With r2SCAN, we obtain for Al4Ga3Ag (Imm2) a mean Bader atomic volume of silver of 22.2 Å3, a mean Bader atomic volume of gallium of 20.5 Å3 and a mean Bader atomic volume of aluminum of 13.9 Å3.

With r2SCAN, we obtain for PdTl2Rb2O6 (C2/m) (at 600 kelvin) a phonon thermal conductivity in the a direction inside one 100 nm grain of 1.5 W m⁻¹ K⁻¹, a phonon thermal conductivity in the b direction inside one 100 nm grain of 1.4 W m⁻¹ K⁻¹ and an intragranular κ_lat along the c axis (grain size 100 nm) of 0.85 W m⁻¹ K⁻¹.

Calculations on BaSi4O9 (P-6c2) (at 300 K) with r2SCAN yield an a-axis lattice thermal conductivity of 3.3 W m⁻¹ K⁻¹, a lattice thermal conductivity κ_l in the b direction of 3.3 W m⁻¹ K⁻¹ and a lattice thermal conductivity along the c axis of 8.8 W m⁻¹ K⁻¹.

Calculations on Sn2SbSe (P4/mmm) with r2SCAN+rVV10 yield a N(E_F) of 0.40 per eV per atom.

Calculations on VRbBr3 (P63cm) with r2SCAN+U+rVV10 yield a spontaneous electric polarisation (P_s) of 0.0 μC/cm2, an upper bound on the polarization switching barrier of 0.0 meV per atom, a polar well depth ΔE per atom (upper bound) of 0.0 meV per atom and an excess energy of the non-polar reference phase over the polar crystal of 0.0 meV per atom.

Calculations on Pd2SrGe2 (I4/mmm) with r2SCAN yield a square root of the per-axis mean-square displacement (MSD) of Sr at 298 K of 0.096 Å, a square root of the per-axis mean-square displacement (MSD) of Pd at 298 K of 0.117 Å and a square root of the per-axis mean-square displacement (MSD) of Ge at 298 K of 0.104 Å.

With HSE06, we obtain for Al2BiLaO6 (Imm2) (-3% [100] uniaxial strain) a theoretical lowest direct bandgap of 4.858 eV, a strain energy of 10.15 meV per atom and an applied uniaxial stress (σ > 0 for tension) of -10.16 GPa.

With r2SCAN, we obtain for MoTa2Ti (Immm) a minimum Ta–Mo interatomic distance of 2.69 Å and a minimum Ti–Mo interatomic distance of 2.82 Å.

With PBEsol, we obtain for In2MgCl4 (C2/m) a V/N of 25.9 Å³ per atom.

With r2SCAN, we obtain for Si(001) covered by HfZn2 an interfacial energy of 0.36 J m-2.

With r2SCAN, we obtain for Pt6VSb (P4/mmm) (remark: metallic, and in good metals electrons carry most of the heat) a K/μ of 3.73, a longitudinal wave speed c_L of 4.09 km/s, a S-wave velocity V_S of 1.82 km/s, an average speed of sound of 2.05 km/s, a Debye temperature of 244 K and a κ_min of 0.68 W m⁻¹ K⁻¹.

With r2SCAN, we obtain for AgY6S5 (C2/m) a mean Bader atomic volume of silver of 32.9 Å3, a mean Bader atomic volume of yttrium of 15.5 Å3 and a mean Bader atomic volume of sulfur of 27.4 Å3.